Calculated properties

formula & symmetry & system & theory & remark & result \\
\hline
amorphous 35.1Al2O3–27ZrO2–25.7SiO2–12.2MgO (mol%) & - & - & r2SCAN+rVV10 & a learned potential made the glass & mass density 3.52 g/cc \\
CuMg(SeO4)2 & P21/c & (10-2) surface plane, terminated by O over half a plane of Cu and O, from the bulk band edges & DFT-r2SCAN & - & E_vac − E_VBM 8.05 eV \\
monoclinic Ga2S3 & Cc & substitutional N impurity at the S site, 4a site, fractional coordinates 0.36, 0.41, 0.12, growth limit where the defect forms most readily & r2SCAN with HSE06 band edges & - & E_f(q = +3, E_F = E_VBM) 2.02 eV \\
I-43m Ca4Al6O13(100) on Pa-3 RuTe2(100) & - & - & r2SCAN+rVV10 with HSE06 band edges & - & VBO (Ca4Al6O13 relative to RuTe2) -1.71 eV; CBO (Ca4Al6O13 relative to RuTe2) 3.18 eV \\